Simulation summary

DFT-r2SCAN gives Hf₆NiSb₂ in P6̄2m, No. 189 a conventional cell volume (Z = 1) of 184.4 Å³ and a volume per atom of 20.49 Å³.
DFT-r2SCAN gives BaAgZnGa2 in I-4m2 a conventional cell volume (10 atoms) of 226.9 Å³.